r²SCAN+rVV10 predicts that a (001)-oriented surface of Ba3Al2P4 (space group No. 62) (top layer P, then 2 Al, from the bulk band edges) has a surface ionization potential of 5.01 eV.
DFT-r2SCAN predicts that MgNiP (space group No. 129) has an ε_2 at 0.5 eV excluding the intraband (Drude) term of 31, an ε_2 at 0.75 eV excluding the intraband (Drude) term of 25, an ε_2 at 1 eV excluding the intraband (Drude) term of 25, an ε_2 at 1.25 eV excluding the intraband (Drude) term of 12, an ε_2 at 1.5 eV excluding the intraband (Drude) term of 5.8 and an ε_2 at 2 eV excluding the intraband (Drude) term of 3.6.